First-principles data

Formula, Symmetry, Method, Result
AgCa2Se4Y, "P2/m, #10", MS0, unit cell volume (Z = 1) 203.2 Å³; volume per atom 25.41 Å³
AgO2Y, "P63/mmc, #194", r2SCAN, unit cell volume (8 atoms) 131.9 Å³